Simulation summary

Re3Os (Pm-3m)
functional: GGA-PBE
magnetic moment per formula unit: 0.00 μB

Ta3SnH2 (Ama2, #40)
functional: r²SCAN
net moment: 0.00 μB/formula unit